Simulation summary

Ca4InBr2Cl (Cmmm, orthorhombic)
functional: r2SCAN+rVV10
unit cell volume (16 atoms): 463.4 Å³

KNa2TlBrCl3 (Pm, monoclinic)
functional: CAM-B3LYP
unit cell volume: 229.5 Å³
number of formula units Z: 1

CsAuAgCl3 (Ama2)
functional: PET-MAD-S 1.6 (machine-learned potential)
conventional cell volume (24 atoms): 730.1 Å³

CaAlSiN3 (Cc)
functional: DFT (r2SCAN)
unit cell volume (24 atoms): 280.6 Å³

MoVW2 (F-43m, cubic)
functional: WC
unit cell volume: 240.6 Å³
number of formula units Z: 4

Ra2YPO6 (Fm-3m, cubic)
functional: BEEF-vdW
unit cell volume (40 atoms): 553.5 Å³

NbSCl3 (C2/c)
functional: r2SCAN+rVV10
volume of the conventional unit cell: 978.4 Å³
number of formula units Z: 8

Ac2IrTl4In4 (P4/mmm, tetragonal)
functional: DFT (r2SCAN)
unit-cell volume: 302.8 Å³
number of formula units Z: 1

Ga2AlP3 (Cmc21)
functional: PET-OMAD-S+D3(BJ) (machine-learned potential)
volume of the conventional unit cell: 472.5 Å³
number of atoms in the cell: 24

BiNbO4 (Pnna)
functional: MACE-MPA-0+D3(BJ) (machine-learned potential)
unit cell volume (Z = 4): 341.4 Å³
volume per atom: 14.22 Å³

LaPt2Si2 (P4/nmm)
functional: DFT (r2SCAN)
unit cell volume: 183.0 Å³
number of atoms in the cell: 10

copper scandium oxide (P4/mmm, tetragonal)
functional: DFT-LDA
cell volume: 39.76 Å³
number of atoms in the cell: 4
volume per atom: 9.939 Å³